[r2SCAN meta-GGA] Sr₂Zn₃In₄Sn (space group P4̄m2): mean atoms-in-molecules (AIM) basin volume for Sr = 21.1 Å^3, mean atoms-in-molecules (AIM) basin volume for Zn = 21.8 Å^3, mean atoms-in-molecules (AIM) basin volume for In = 28.2 Å^3, mean atoms-in-molecules (AIM) basin volume for Sn = 30.2 Å^3
[SevenNet-l3i5 (machine-learned potential)] La₂B (space group R3̄m) (remark: without LO-TO splitting): ω_max(Γ) = 225 cm⁻¹